At the DFT-r2SCAN level, Zr2Te in C2/m shows a resistivity × MFP, worst axis of 36.1 ×10⁻¹⁶ Ω m². According to r²SCAN+rVV10, BaSe6Ta3 in P63/mcm has a resistivity × MFP, worst axis of 104 ×10⁻¹⁶ Ω m². According to DFT-r2SCAN, Al3La2Mn in R-3m has a resistivity × MFP, worst axis of 18.6 ×10⁻¹⁶ Ω m² and a spin polarization of the current of 45 %. At the DFT-r2SCAN level, Au2La3 in P4/mbm shows a resistivity × MFP, worst axis of 20.0 ×10⁻¹⁶ Ω m². According to DFT-r2SCAN, Sc9Hf2Zr in P4/mmm has a resistivity × MFP, worst axis of 73.3 ×10⁻¹⁶ Ω m² and a spin polarization of the current of -1 %. At the DFT-r2SCAN level, NbV5Ru6 in Cmmm shows a resistivity × MFP, worst axis of 10.5 ×10⁻¹⁶ Ω m² and a spin polarization of the current of 2 %. According to DFT-r2SCAN, Ti2V3W2 in R-3m has a resistivity × MFP, worst axis of 21.7 ×10⁻¹⁶ Ω m². At the DFT-r2SCAN level, Au5In4Ga in P1 shows a resistivity × MFP, worst axis of 13.5 ×10⁻¹⁶ Ω m². At the DFT-r2SCAN level, Sc5Pd6In in Immm shows a resistivity × MFP, worst axis of 16.4 ×10⁻¹⁶ Ω m². At the DFT-r2SCAN level, GdPd in Cmcm shows a resistivity × MFP, worst axis of 20.8 ×10⁻¹⁶ Ω m² and a spin polarization of the current of -8 %. At the r²SCAN+rVV10 level, AuScSnTe3 in Cmcm shows a resistivity × MFP, worst axis of 188 ×10⁻¹⁶ Ω m². At the DFT-r2SCAN level, KNi2P2 in C2/m shows a resistivity × MFP, worst axis of 853 ×10⁻¹⁶ Ω m². At the DFT-r2SCAN level, AlIr2Sc4 in R-3m shows a resistivity × MFP, worst axis of 19.8 ×10⁻¹⁶ Ω m². According to DFT-r2SCAN, PrCoIn5 in P4/mmm has a resistivity × MFP, worst axis of 31.1 ×10⁻¹⁶ Ω m². At the DFT-r2SCAN level, Sr5Rh2Ag2 in Cmce shows a resistivity × MFP, worst axis of 49.5 ×10⁻¹⁶ Ω m². At the DFT-r2SCAN level, Rh5Sc2Si3 in Cmc21 shows a resistivity × MFP, worst axis of 169 ×10⁻¹⁶ Ω m². At the DFT-r2SCAN level, Pd14ScTa in P4/mmm shows a resistivity × MFP, worst axis of 13.7 ×10⁻¹⁶ Ω m². According to DFT-r2SCAN, BMg3Rh3Zn2 in P-62m has a resistivity × MFP, worst axis of 21.6 ×10⁻¹⁶ Ω m². At the DFT-r2SCAN level, Ag2AlCuY4 in R-3m shows a resistivity × MFP, worst axis of 17.1 ×10⁻¹⁶ Ω m². At the DFT-r2SCAN level, GeHf4Si in I422 shows a resistivity × MFP, worst axis of 30.9 ×10⁻¹⁶ Ω m². At the DFT-r2SCAN level, Al3In8Sr3 in Immm shows a resistivity × MFP, worst axis of 28.0 ×10⁻¹⁶ Ω m². According to DFT-r2SCAN, CuHf2Si2 in C2/m has a resistivity × MFP, worst axis of 22.0 ×10⁻¹⁶ Ω m². At the DFT-r2SCAN level, BaGaZn in Imm2 shows a resistivity × MFP, worst axis of 40.5 ×10⁻¹⁶ Ω m². According to DFT-r2SCAN, Al8VZn2 in C2/m has a resistivity × MFP, worst axis of 20.1 ×10⁻¹⁶ Ω m².